DFT results

Task: estimate the r²SCAN+U result for F₆MnNaRb₂ (space group #139).
Answer: square root of the per-axis mean-square displacement (MSD) of Rb at 0 K 0.049 Å, square root of the per-axis mean-square displacement (MSD) of Na at 0 K 0.061 Å, square root of the per-axis mean-square displacement (MSD) of Mn at 0 K 0.041 Å and square root of the per-axis mean-square displacement (MSD) of F at 0 K 0.069 Å

Task: estimate the r²SCAN result for Mg3(AsO4)2 (space group P21/c).
Answer: square root of the per-axis mean-square displacement (MSD) of Mg at 0 K 0.052 Å, square root of the per-axis mean-square displacement (MSD) of As at 0 K 0.035 Å and square root of the per-axis mean-square displacement (MSD) of O at 0 K 0.058 Å

Q: What does r²SCAN+rVV10 give for Tl2GeO3 (space group Cmc21)?
A: The square root of the per-axis mean-square displacement (MSD) of Tl at 0 K is 0.041 Å, the square root of the per-axis mean-square displacement (MSD) of Ge at 0 K is 0.039 Å and the square root of the per-axis mean-square displacement (MSD) of O at 0 K is 0.066 Å.

Task: estimate the r²SCAN result for GaIrO₆Y (space group #163).
Answer: square root of the per-axis mean-square displacement (MSD) of Y at 0 K 0.037 Å, square root of the per-axis mean-square displacement (MSD) of Ga at 0 K 0.038 Å, square root of the per-axis mean-square displacement (MSD) of Ir at 0 K 0.026 Å and square root of the per-axis mean-square displacement (MSD) of O at 0 K 0.054 Å

Q: What does r²SCAN give for CuGaO₄Rh (space group #91)?
A: The square root of the per-axis mean-square displacement (MSD) of Cu at 0 K is 0.048 Å, the square root of the per-axis mean-square displacement (MSD) of Ga at 0 K is 0.036 Å, the square root of the per-axis mean-square displacement (MSD) of Rh at 0 K is 0.030 Å and the square root of the per-axis mean-square displacement (MSD) of O at 0 K is 0.051 Å.

Task: estimate the r²SCAN result for MgNa₄Se₆Si₂ (space group #5).
Answer: square root of the per-axis mean-square displacement (MSD) of Na at 0 K 0.076 Å, square root of the per-axis mean-square displacement (MSD) of Mg at 0 K 0.065 Å, square root of the per-axis mean-square displacement (MSD) of Si at 0 K 0.049 Å and square root of the per-axis mean-square displacement (MSD) of Se at 0 K 0.046 Å

Task: estimate the r²SCAN+rVV10 result for BaTbAgTe3 (space group Cmcm).
Answer: square root of the per-axis mean-square displacement (MSD) of Ag at 0 K 0.049 Å, square root of the per-axis mean-square displacement (MSD) of Ba at 0 K 0.043 Å, square root of the per-axis mean-square displacement (MSD) of Tb at 0 K 0.038 Å and square root of the per-axis mean-square displacement (MSD) of Te at 0 K 0.040 Å

Q: What does r²SCAN give for O₁₆Sr₂Zr₇ (space group #148)?
A: The square root of the per-axis mean-square displacement (MSD) of Sr at 0 K is 0.038 Å, the square root of the per-axis mean-square displacement (MSD) of Zr at 0 K is 0.032 Å and the square root of the per-axis mean-square displacement (MSD) of O at 0 K is 0.054 Å.